Gd<sub>2</sub>Au<sub>2</sub>Sn (P4/mbm, tetragonal) by DFT-PBEsol -> volume of the conventional unit cell 232.9 Å³, number of atoms in the cell 10, volume per atom 23.29 Å³
K<sub>2</sub>CuSbI<sub>6</sub> (Fm-3m, cubic) by DFT-r2SCAN -> cell volume V 1591 Å³, number of formula units Z 4
Mg<sub>2</sub>Hg<sub>4</sub>S<sub>3</sub>Se<sub>3</sub> (P3m1, trigonal) by BLYP -> volume of the unit cell (Z = 1) 349.6 Å³, volume per atom 29.13 Å³
SrCaS<sub>6</sub> (P-4, tetragonal) by DFT-PBEsol -> unit cell volume 162.3 Å³, number of formula units Z 1
InAlN<sub>2</sub> (Pmc2<sub>1</sub>, orthorhombic) by DFT-r2SCAN -> cell volume V 102.1 Å³, number of formula units Z 2
CrSnS<sub>2</sub> (R-3m, rhombohedral) by HSE12s (remark: not the ground state) -> volume of the unit cell (hexagonal axes) 252.5 Å³, number of atoms in the cell 12
RbC4O3N2H4Br (P21/c) by DFT-r2SCAN -> volume of the unit cell (60 atoms) 813.6 Å³, volume per atom 13.56 Å³
CaMnF<sub>6</sub> (R-3, rhombohedral) by SevenNet-l3i5 (machine-learned potential) -> unit-cell volume (hexagonal axes) 399.7 Å³, number of atoms in the cell 24
MgBe<sub>2</sub>O<sub>3</sub> (Imm2, orthorhombic) by DFT-HSE06 -> unit cell volume 98.88 Å³, number of formula units Z 2, volume per atom 8.240 Å³
CsHg<sub>2</sub>GaSe<sub>4</sub> (I222, orthorhombic) by optB86b-vdW+U -> unit cell volume 507.4 Å³, number of formula units Z 2
Mg<sub>4</sub>Au<sub>4</sub>AlGa<sub>3</sub> (P-43m, cubic) by DFT-PBEsol -> cell volume 236.0 Å³, number of formula units Z 1, volume per atom 19.67 Å³
NaTi<sub>2</sub>Ni<sub>6</sub>O<sub>13</sub> (R-3, rhombohedral) by PBE+U -> conventional cell volume (hexagonal axes) 713.5 Å³, number of atoms in the cell 66
CaPb2AuO6 (Cmmm) by DFT-PBEsol -> unit cell volume 293.0 Å³, number of formula units Z 2
TiV<sub>2</sub>C<sub>3</sub> (P-3m1, trigonal) by DFT-r2SCAN -> unit cell volume (6 atoms) 55.68 Å³
hexagonal HfB<sub>2</sub> by SCAN -> unit cell volume (3 atoms) 29.34 Å³, volume per atom 9.780 Å³
BiCu<sub>3</sub>O<sub>4</sub> (Pm-3n, cubic) by r2SCAN+U -> unit cell volume 186.2 Å³, number of atoms in the cell 16, volume per atom 11.64 Å³
L10 CoPd by RPBE -> cell volume 27.40 Å³, number of formula units Z 1, volume per atom 13.70 Å³
Zn<sub>3</sub>Ga<sub>2</sub>Se<sub>6</sub> (R3, rhombohedral) by DFT-r2SCAN -> cell volume (hexagonal axes) 790.4 Å³, number of formula units Z 3
NiAs-type VS (P6<sub>3</sub>/mmc, hexagonal) by DFT-HSE06 -> conventional cell volume 51.48 Å³, number of atoms in the cell 4, volume per atom 12.87 Å³
InGe2NbO6 (P4/mmm) by SevenNet-0 (machine-learned potential) -> unit cell volume (10 atoms) 138.0 Å³
1:2 ordered perovskite Ba<sub>3</sub>MgTa<sub>2</sub>O<sub>9</sub> by r2SCANh -> conventional cell volume 204.5 Å³, number of formula units Z 1
MgNi<sub>2</sub>Ga (Fm-3m, cubic) by DFT-PBEsol -> unit cell volume 199.3 Å³, number of atoms in the cell 16
Rb<sub>2</sub>Sr(TeO<sub>3</sub>)<sub>2</sub> (R-3m, rhombohedral) by DFT-r2SCAN -> volume of the conventional unit cell (hexagonal axes, 33 atoms) 681.4 Å³
Ca<sub>5</sub>Fe<sub>2</sub>Ge<sub>2</sub> (Pbam, orthorhombic) by DFT-PBE -> volume of the conventional unit cell 445.1 Å³, number of atoms in the cell 18, volume per atom 24.73 Å³
TlSrO<sub>2</sub> (R-3m, rhombohedral) by DFT-r2SCAN -> conventional cell volume (hexagonal axes) 201.2 Å³, number of formula units Z 3, volume per atom 16.77 Å³
HfNbP<sub>2</sub> (R3m, rhombohedral) by MACE-MPA-0 (machine-learned potential) -> unit-cell volume (hexagonal axes, Z = 3) 199.8 Å³, volume per atom 16.65 Å³
Mg<sub>3</sub>Y<sub>2</sub>As<sub>4</sub> (P-43m, cubic) by DFT-PBE -> volume of the unit cell (9 atoms) 264.2 Å³
antifluorite Rb<sub>2</sub>O by r2SCAN+rVV10 -> volume of the conventional unit cell (Z = 4) 299.6 Å³, volume per atom 24.97 Å³
Cs<sub>2</sub>GeI<sub>4</sub> (Fmm2, orthorhombic) by r2SCAN+rVV10 -> volume of the conventional unit cell (28 atoms) 1293 Å³, volume per atom 46.17 Å³
Ta<sub>2</sub>NbS<sub>6</sub> (Cm, monoclinic) by r2SCAN+D3(BJ) -> unit cell volume 349.8 Å³, number of formula units Z 2
W<sub>2</sub>S<sub>3</sub>Te (P3m1, trigonal) by PBE+D3(BJ) -> unit-cell volume 113.4 Å³, number of formula units Z 1
WVO4 (Cmmm) by DFT-PBEsol (remark: not the ground state) -> cell volume (Z = 2) 125.1 Å³, volume per atom 10.43 Å³